First-principles data

Tl2ClI (space group P4/mmm) | r2SCAN meta-GGA | computed band gap: 2.11 eV
Li3PSeS3 (space group Cm) | PBE+D3(BJ) | computed band gap: 2.44 eV
Pb3Se2Te (space group P-3m1), -1.5% biaxial strain in the (0001) plane | PW91 | computed band gap: 0.31 eV
LiCuO (space group I4/mmm), (110) facet, 18.1 Å film | RPBE | computed band gap: 1.61 eV
ordered CoI0.5Br2.5 (space group Fdd2) | r2SCAN+rVV10 | computed band gap: 1.16 eV
Rb2Co3Pd14 (space group R-3m) | r2SCAN meta-GGA | computed band gap: 0.00 eV
Cs2PbB6O12 (space group P-3) | HSE06 hybrid DFT | computed band gap: 4.84 eV
Li7TaO6 (space group R3), +1.5% uniaxial strain along [1-100], other dimensions held | HSE06@PBE | computed band gap: 6.35 eV